Computed values

ordered Hg₀.₅Cd₀.₅Se (#115) by r2SCAN+rVV10 -> isochoric heat capacity (50 K) 24.6 J/(mol K), isochoric heat capacity (100 K) 38.8 J/(mol K), isochoric heat capacity (200 K) 46.6 J/(mol K), isochoric heat capacity (298 K) 48.4 J/(mol K), isochoric heat capacity (600 K) 49.4 J/(mol K), isochoric heat capacity (1000 K) 49.8 J/(mol K)